Calculated properties

GaAlP2 in P-4m2
functional: DFT-LDA
direction-averaged hole mass m_h (harmonic mean): 0.254 m_e